r2SCAN meta-GGA predicts that SnZnPd6Ba2 (#12) has a minimum Pd–Zn interatomic distance of 2.56 Å, a minimum Pd–Sn interatomic distance of 2.62 Å and a minimum Ba–Pd interatomic distance of 3.28 Å.